Calculated properties

With HSEsol, we obtain for tetragonal AgCuFe2Se4 (space group No. 82) a magnetic moment of 0.00 μB per formula unit. With PBE+U, we obtain for monoclinic BaCoF7Ga (space group No. 5) a magnetic moment of 0.00 μB per formula unit. Calculations on BiSe2 (space group P-3m1) with rev-vdW-DF2 yield a total magnetization per formula unit of 0.00 μ_B. Calculations on tetragonal strontium nickel molybdate (space group No. 87) with DFT (PBEsol) (remark: other calculations of this phase find no net moment) yield a total magnetization per formula unit of 2.0 μ_B. With r2SCAN+rVV10, we obtain for rhombohedral S2TlY (space group No. 166) a magnetic moment of 0.00 μB/formula unit. With DFT (PBE), we obtain for orthorhombic Mn2Pt3Si2 (space group No. 55) (remark: another spin order may be lower) a magnetic moment per formula unit of 7.95 μB. With r2SCAN meta-GGA, we obtain for orthorhombic CdO2Zn (space group No. 33) a total magnetic moment of 0.00 μB/formula unit. With PBE+U, we obtain for Ba2Eu2As2O (space group Cmce) (remark: another spin order may be lower) a total magnetic moment of 14.0 μB per formula unit. With HSE06 hybrid DFT, we obtain for tetragonal GaNaTe2 (space group No. 140) a total magnetization per formula unit of 0.00 μ_B. Calculations on triclinic BrCl3CoCu (space group No. 1) with DFT (PBEsol) yield a magnetic moment of 0.00 μB per formula unit. Calculations on TiNiCl6 (space group P-31m) with PBE0 (remark: another spin order may be lower) yield a net magnetic moment of 2.0 μB per formula unit. Calculations on tetragonal Co4Fe3Ge (space group No. 123) with rev-vdW-DF2 yield a net moment of 14.33 μB/formula unit. Calculations on LuWN3 (space group Pbcn) with r2SCAN meta-GGA yield a net magnetic moment of 0.00 μB per formula unit. Calculations on Ca2TiCrO6 (space group P4/mmm) with DFT (PBE) (remark: another spin order may be lower) yield a total magnetic moment of 2.00 μB/formula unit. Calculations on rhombohedral C2TaY (space group No. 166) with DFT (PBEsol) yield a magnetic moment per formula unit of 0.00 μB. Calculations on CoNiFe (space group Imm2) with DFT (PBEsol) yield a magnetic moment of 4.75 μB per formula unit. Calculations on orthorhombic GaIrSc (space group No. 62) with r2SCAN meta-GGA yield a total spin moment of 0.00 μB per formula unit. Calculations on orthorhombic CoNiPd4Si3 (space group No. 38) with r2SCAN meta-GGA (remark: the magnetic order is undecided) yield a total spin moment of 1.62 μB/formula unit. Calculations on Hf3N (space group R-3m) with r2SCAN meta-GGA yield a magnetic moment of 0.00 μB per formula unit. Calculations on hexagonal InKSc2Se4 (space group No. 194) with r2SCAN+rVV10 yield a magnetic moment of 0.00 μB per formula unit. Calculations on tetragonal As2CsIr2 (space group No. 139) with r2SCAN+rVV10 yield a total magnetic moment of 0.00 μB per formula unit. Calculations on monoclinic AsNiO6V (space group No. 9) with BLYP+U (remark: another spin order may be lower) yield a total spin moment of 2.00 μB/formula unit. With DFT (PBE), we obtain for cubic Mn3Re (space group No. 223) a net moment of 0.00 μB/formula unit. With rev-vdW-DF2, we obtain for TlSe-type GaInTe2 (space group No. 140) a magnetic moment per formula unit of 0.00 μB. With r2SCAN meta-GGA, we obtain for hexagonal N6Ta5 (space group No. 193) a net magnetic moment of 0.00 μB per formula unit. Calculations on tetragonal Be10C4MgN2 (space group No. 115) with r2SCAN meta-GGA yield a total spin moment of 0.00 μB/formula unit. With DFT (PBEsol), we obtain for rhombohedral Co3Fe2Ni2 (space group No. 160) (remark: another spin order may be lower) a net moment per formula unit of 10.67 μB. With r2SCAN meta-GGA, we obtain for CsLaCd3Te5 (space group R3m) a magnetic moment of 0.00 μB/formula unit. Calculations on Cu2Pt4SiB2S10 (space group P2221) with r2SCAN meta-GGA yield a net moment of 0.00 μB/formula unit. With r2SCAN meta-GGA, we obtain for triclinic Lu4Mo3O24W3 (space group No. 1) a total spin moment of 0.00 μB per formula unit. With DFT (PBEsol), we obtain for tetragonal BaCrSb2 (space group No. 139) (remark: not the ground state) a magnetic moment of 3.95 μB/formula unit. With r2SCAN+rVV10, we obtain for beta-tellurium(VI) oxide a total magnetic moment per formula unit of 0.00 μB.